With PBEsol, we obtain for Ta4CuAgGa2 (Pm, #6) a cell volume of 130.2 Å³ and a number of atoms in the cell of 8.
Calculations on CoCuAl (I4mm, #107) with RPBE yield a conventional cell volume of 74.20 Å³ and a number of atoms in the cell of 6.
With r2SCAN, we obtain for Ho2CoGe6 (Cmce, #64) a unit cell volume (Z = 8) of 1339 Å³.
With r2SCAN+rVV10, we obtain for NiHfTe2 (Cmce, #64) a unit cell volume of 779.2 Å³, a number of formula units Z of 8 and a volume per atom of 24.35 Å³.
With PBE, we obtain for GaAlP2 (R3m, #160) a cell volume (hexagonal axes) of 250.9 Å³, a number of formula units Z of 3 and a volume per atom of 20.91 Å³.
With PBEsol, we obtain for MgCu2GeTe3Se (Cm, #8) a volume of the unit cell of 421.7 Å³ and a number of atoms in the cell of 16.
Calculations on La2Ag3Cu (Cm, #8) with HSE06 yield a unit-cell volume (12 atoms) of 285.5 Å³ and a volume per atom of 23.79 Å³.
Calculations on MnAu14Al (P4/mmm) with r2SCAN yield a volume of the conventional unit cell of 275.5 Å³ and a number of atoms in the cell of 16.
With r2SCAN+rVV10, we obtain for KYF4 (I41/amd) a unit-cell volume of 354.0 Å³ and a number of formula units Z of 4.
With PBE, we obtain for GeBi2Te4 (I-4m2) a conventional cell volume (Z = 2) of 476.5 Å³.
Calculations on LaPt2Mg2 (P4/mmm, #123) with r2SCAN yield a unit cell volume (5 atoms) of 106.2 Å³ and a volume per atom of 21.25 Å³.
Calculations on ZrCu5P (P4/mmm, #123) with PET-MAD-S 1.6 (machine-learned potential) yield a unit cell volume (7 atoms) of 99.55 Å³.
With PBE, we obtain for TiC2O6 (C222, #21) a volume of the conventional unit cell of 209.2 Å³ and a number of atoms in the cell of 18.
Calculations on NaGdSiS4 (Pnma, #62) with r2SCAN yield a cell volume (Z = 4) of 678.2 Å³ and a volume per atom of 24.22 Å³.
Calculations on Y2TiN (Immm, #71) with r2SCAN yield a conventional cell volume of 171.1 Å³ and a number of formula units Z of 2.
Calculations on GdAuZn2Ga (I-4m2, #119) with PBEsol yield a volume of the conventional unit cell (Z = 2) of 183.7 Å³ and a volume per atom of 18.37 Å³.
With EAM (force field), we obtain for Ti3WNi2 (P4/mmm, #123) (remark: doubtful: it relaxed to a cell whose proportions differ from the given one's by over 8%) a conventional cell volume of 90.73 Å³, a number of formula units Z of 1 and a volume per atom of 15.12 Å³.
Calculations on IrPt5 (C2/m, #12) with PBEsol yield a unit cell volume of 178.4 Å³ and a number of formula units Z of 2.
With PBE, we obtain for Cd2SnSiO6 (R3) a unit cell volume (hexagonal axes) of 362.4 Å³ and a number of formula units Z of 3.
With PBEsol, we obtain for TiSiO4 (P-6m2) a cell volume of 246.8 Å³ and a number of formula units Z of 2.
Calculations on MgGa2HfO6 (R3, #146) with HSE06 yield a volume of the conventional unit cell (hexagonal axes, Z = 3) of 314.6 Å³ and a volume per atom of 10.49 Å³.
With r2SCAN+rVV10, we obtain for BaNiSi2 (R3m, #160) a volume of the conventional unit cell (hexagonal axes, 12 atoms) of 246.4 Å³.
Calculations on L12 MgAg3 (Pm-3m, #221) with PET-OMat-S (machine-learned potential) yield a volume of the conventional unit cell of 71.80 Å³ and a number of formula units Z of 1.
With PET-OMat-S (machine-learned potential), we obtain for TiNi2 (P63/mmc) a unit cell volume (12 atoms) of 149.6 Å³.
With PBE, we obtain for Mo3NiC3 (Cmcm, #63) a cell volume V (Z = 4) of 292.3 Å³ and a volume per atom of 10.44 Å³.
Calculations on NbAs (I4_1md, #109) with PET-OMAD-S+D3(BJ) (machine-learned potential) yield a volume of the unit cell of 132.6 Å³ and a number of atoms in the cell of 8.
Calculations on chalcopyrite LiGaTe2 with r2SCAN yield a unit cell volume (Z = 4) of 480.6 Å³.
Calculations on Tl3MnNp2Te6 (C2/m, #12) with r2SCAN+rVV10 yield a cell volume V (24 atoms) of 804.2 Å³ and a volume per atom of 33.51 Å³.
With PBE, we obtain for cubic perovskite CaSnO3 (Pm-3m) a volume of the unit cell (Z = 1) of 67.24 Å³.
Calculations on Cs2ZrPAs (Immm, #71) with PBE yield a cell volume of 413.8 Å³, a number of atoms in the cell of 10 and a volume per atom of 41.38 Å³.
Calculations on CuZn2O3 (P3m1, #156) with SevenNet-0 (machine-learned potential) yield a unit-cell volume (Z = 2) of 146.2 Å³.
Calculations on ordered BiOBr0.5Cl1.5 (Cm, #8) with r2SCAN+rVV10 yield a unit cell volume of 346.2 Å³, a number of atoms in the cell of 16 and a volume per atom of 21.64 Å³.